Task: estimate the DFT (r2SCAN) result for tetragonal Ag₄Zn₄Ga (I4/mmm).
Answer: energy above hull 54 meV/atom, cohesive energy 2.24 eV/atom, states at Fermi level 0.23 per eV per atom, unenhanced Sommerfeld coefficient 4.95 mJ/(mol K²) and density 8.97 g/cm³

Task: estimate the DFT (r2SCAN) result for TiIrSn (F-43m).
Answer: energy above hull 59 meV/atom, cohesive energy 5.69 eV/atom, states at Fermi level 0.86 per eV per atom, unenhanced Sommerfeld coefficient 6.09 mJ/(mol K²), density 10.14 g/cm³ and formation energy with spin-orbit coupling -0.661 eV/atom

Q: What does DFT (r2SCAN) give for YAu3Ga2 (C2/m)?
A: The energy above hull is 7 meV/atom, the cohesive energy is 3.92 eV/atom, the states at Fermi level is 0.29 per eV per atom, the unenhanced Sommerfeld coefficient is 4.14 mJ/(mol K²), the density is 11.99 g/cm³ and the formation energy with spin-orbit coupling is -0.596 eV/atom.

Task: estimate the r2SCAN+rVV10 result for rhombohedral La₄GeS₃ (R-3m).
Answer: energy above hull 54 meV/atom, cohesive energy 5.86 eV/atom, states at Fermi level 0.32 per eV per atom, unenhanced Sommerfeld coefficient 6.08 mJ/(mol K²) and density 5.62 g/cm³

Task: estimate the r2SCAN+rVV10 result for monoclinic La₄RhPtBr₂ (P2/m).
Answer: energy above hull 0.0 meV/atom, cohesive energy 5.37 eV/atom, states at Fermi level 0.63 per eV per atom, unenhanced Sommerfeld coefficient 11.92 mJ/(mol K²), density 7.05 g/cm³ and formation energy with spin-orbit coupling -1.386 eV/atom

Q: What does DFT (r2SCAN) give for Y2Ni12As7 (P-6)?
A: The energy above hull is 0.0 meV/atom, the cohesive energy is 4.56 eV/atom, the states at Fermi level is 0.51 per eV per atom, the unenhanced Sommerfeld coefficient is 25.4 mJ/(mol K²) and the density is 8.20 g/cm³.

Task: estimate the DFT (r2SCAN) result for monoclinic Ti₅VC₆ (C2/m).
Answer: energy above hull 6 meV/atom, cohesive energy 7.06 eV/atom, states at Fermi level 0.22 per eV per atom, unenhanced Sommerfeld coefficient 6.4 mJ/(mol K²) and density 5.07 g/cm³

Task: estimate the DFT (r2SCAN) result for orthorhombic YbCoH₄ (Cmcm).
Answer: energy above hull 0.0 meV/atom, cohesive energy 3.17 eV/atom, states at Fermi level 0.63 per eV per atom, unenhanced Sommerfeld coefficient 8.94 mJ/(mol K²), density 7.98 g/cm³ and formation energy with spin-orbit coupling -0.499 eV/atom

Q: What does DFT (r2SCAN) give for orthorhombic K₂NiMnS₄ (Fddd)?
A: The energy above hull is 53 meV/atom, the cohesive energy is 3.64 eV/atom, the states at Fermi level is 0.34 per eV per atom, the unenhanced Sommerfeld coefficient is 6.48 mJ/(mol K²) and the density is 2.73 g/cm³.

Task: estimate the r2SCAN+rVV10 result for RbLiPa2Te5 (I4/mcm).
Answer: energy above hull 13 meV/atom, cohesive energy 4.34 eV/atom, states at Fermi level 0.26 per eV per atom, unenhanced Sommerfeld coefficient 5.49 mJ/(mol K²), density 6.95 g/cm³ and formation energy with spin-orbit coupling -1.152 eV/atom

Task: estimate the DFT (r2SCAN) result for rhombohedral La₄Rh₃ (R-3m).
Answer: energy above hull 82 meV/atom, cohesive energy 5.23 eV/atom, states at Fermi level 0.36 per eV per atom, unenhanced Sommerfeld coefficient 5.95 mJ/(mol K²) and density 7.94 g/cm³

Task: estimate the DFT (r2SCAN) result for trigonal TaNb₂Fe₈Al (P3m1).
Answer: energy above hull 40 meV/atom, cohesive energy 5.23 eV/atom, states at Fermi level 0.71 per eV per atom, unenhanced Sommerfeld coefficient 20.2 mJ/(mol K²), density 8.73 g/cm³ and formation energy with spin-orbit coupling -0.085 eV/atom

Task: estimate the DFT (r2SCAN) result for tetragonal TaFe₂Ir (P4/mmm).
Answer: energy above hull 101 meV/atom, cohesive energy 6.33 eV/atom, states at Fermi level 0.59 per eV per atom, unenhanced Sommerfeld coefficient 5.60 mJ/(mol K²), density 14.76 g/cm³ and formation energy with spin-orbit coupling -0.231 eV/atom

Task: estimate the r2SCAN+rVV10 result for rhombohedral BaCaN (R3m).
Answer: energy above hull 49 meV/atom, cohesive energy 3.81 eV/atom, states at Fermi level 0.33 per eV per atom, unenhanced Sommerfeld coefficient 2.37 mJ/(mol K²) and density 3.71 g/cm³

Task: estimate the DFT (r2SCAN) result for Pt2Mo-type MoNi₂.
Answer: energy above hull 6 meV/atom, cohesive energy 5.02 eV/atom, states at Fermi level 0.69 per eV per atom, unenhanced Sommerfeld coefficient 4.86 mJ/(mol K²) and density 9.83 g/cm³

Task: estimate the DFT (r2SCAN) result for Ca2Pt4Al3 (Cmce).
Answer: energy above hull 9 meV/atom, cohesive energy 5.29 eV/atom, states at Fermi level 0.34 per eV per atom, unenhanced Sommerfeld coefficient 7.29 mJ/(mol K²), density 9.76 g/cm³ and formation energy with spin-orbit coupling -1.079 eV/atom